Calculated properties

When monoclinic Ag2GeS2Te (Cc) is calculated with r²SCAN, the hole self-trapping energy is 0.08 eV and the depth of the hole polaron level is 0.36 eV.

When KLiSn2O2F6 (Pnma) is calculated with r²SCAN, the hole self-trapping energy is 1.53 eV and the depth of the hole polaron level is 3.52 eV.